First-principles data

We ran r²SCAN on La2PdGa8 (space group P4/mmm, tetragonal) and found that its ΔE_hull is 156 meV per atom, its E_coh is 3.65 eV/atom, its total density of states (TDOS) at EF is 0.39 per eV per atom, its bare Sommerfeld coefficient is 10.0 mJ/(mol K²) and its theoretical density is 6.90 g/cc. We ran r²SCAN on Mn3Fe (space group Immm, orthorhombic) and found that its ΔE_hull is 47 meV per atom, its E_coh is 3.54 eV/atom, its total density of states (TDOS) at EF is 0.76 per eV per atom, its bare Sommerfeld coefficient is 7.12 mJ/(mol K²) and its theoretical density is 7.28 g/cc. We ran r²SCAN on La3Y3Al22 (space group Cm, monoclinic) and found that its ΔE_hull is 23 meV per atom, its E_coh is 4.07 eV/atom, its total density of states (TDOS) at EF is 0.30 per eV per atom, its bare Sommerfeld coefficient is 19.9 mJ/(mol K²) and its theoretical density is 3.76 g/cc. When Sc4PS3 (space group Pm-3m, cubic) is calculated with r²SCAN, the ΔE_hull is 5 meV per atom, the E_coh is 5.59 eV/atom, the total density of states (TDOS) at EF is 0.45 per eV per atom, the bare Sommerfeld coefficient is 8.48 mJ/(mol K²) and the theoretical density is 3.56 g/cc. When BaInSi (space group Imma, orthorhombic) is calculated with r²SCAN, the ΔE_hull is 53 meV per atom, the E_coh is 3.54 eV/atom, the total density of states (TDOS) at EF is 0.33 per eV per atom, the bare Sommerfeld coefficient is 2.31 mJ/(mol K²) and the theoretical density is 5.35 g/cc. When LaIr2Al5 (space group Immm, orthorhombic) is calculated with r²SCAN, the ΔE_hull is 45 meV per atom, the E_coh is 5.38 eV/atom, the total density of states (TDOS) at EF is 0.42 per eV per atom, the bare Sommerfeld coefficient is 7.84 mJ/(mol K²), the theoretical density is 7.37 g/cc and the formation energy with SOC is -0.854 eV/atom. When Ba3Pd3Zn (space group C2/m) is calculated with r²SCAN, the ΔE_hull is 21 meV per atom, the E_coh is 3.39 eV/atom, the total density of states (TDOS) at EF is 0.36 per eV per atom, the bare Sommerfeld coefficient is 5.88 mJ/(mol K²) and the theoretical density is 6.69 g/cc. We ran r²SCAN on Sr6Ag5In (space group Immm) and found that its ΔE_hull is 58 meV per atom, its E_coh is 2.57 eV/atom, its total density of states (TDOS) at EF is 0.74 per eV per atom, its bare Sommerfeld coefficient is 20.9 mJ/(mol K²) and its theoretical density is 5.38 g/cc. We ran r²SCAN+U+rVV10 on FeCl4 (space group Cmmm, orthorhombic) and found that its ΔE_hull is 178 meV per atom, its total density of states (TDOS) at EF is 0.42 per eV per atom, its bare Sommerfeld coefficient is 5.00 mJ/(mol K²) and its theoretical density is 2.90 g/cc. We ran r²SCAN on CrNi14Pt (space group P4/mmm, tetragonal) and found that its ΔE_hull is 64 meV per atom, its E_coh is 4.64 eV/atom, its total density of states (TDOS) at EF is 1.19 per eV per atom, its bare Sommerfeld coefficient is 44.8 mJ/(mol K²), its theoretical density is 10.02 g/cc and its formation energy with SOC is 0.004 eV/atom. When La8CoRuPt2 (space group P2/m, monoclinic) is calculated with r²SCAN, the ΔE_hull is 80 meV per atom, the E_coh is 4.97 eV/atom, the total density of states (TDOS) at EF is 0.78 per eV per atom, the bare Sommerfeld coefficient is 22.0 mJ/(mol K²), the theoretical density is 7.05 g/cc and the formation energy with SOC is -0.472 eV/atom. We ran r²SCAN on Sr2Pd4Ga3Ge (space group P-4m2, tetragonal) and found that its ΔE_hull is 44 meV per atom, its E_coh is 3.97 eV/atom, its total density of states (TDOS) at EF is 0.45 per eV per atom, its bare Sommerfeld coefficient is 10.7 mJ/(mol K²) and its theoretical density is 7.37 g/cc. When CaPb3 (space group Pm-3m, cubic) is calculated with r²SCAN, the ΔE_hull is 0.0 meV per atom, the E_coh is 3.04 eV/atom, the total density of states (TDOS) at EF is 0.26 per eV per atom, the bare Sommerfeld coefficient is 2.44 mJ/(mol K²), the theoretical density is 9.26 g/cc and the formation energy with SOC is -0.419 eV/atom. We ran r²SCAN on Ti5Co6Ga (space group Immm, orthorhombic) and found that its ΔE_hull is 13 meV per atom, its E_coh is 4.98 eV/atom, its total density of states (TDOS) at EF is 0.41 per eV per atom, its bare Sommerfeld coefficient is 11.6 mJ/(mol K²) and its theoretical density is 7.04 g/cc. When Ba4IrBr4 (space group C2/m) is calculated with r²SCAN+rVV10, the ΔE_hull is 22 meV per atom, the E_coh is 4.25 eV/atom, the total density of states (TDOS) at EF is 0.37 per eV per atom, the bare Sommerfeld coefficient is 7.83 mJ/(mol K²), the theoretical density is 5.46 g/cc and the formation energy with SOC is -1.747 eV/atom. We ran r²SCAN on Na2NbReO6 (space group P21/c) and found that its ΔE_hull is 16 meV per atom, its E_coh is 5.61 eV/atom, its total density of states (TDOS) at EF is 0.20 per eV per atom, its bare Sommerfeld coefficient is 4.8 mJ/(mol K²), its theoretical density is 6.07 g/cc and its formation energy with SOC is -2.287 eV/atom.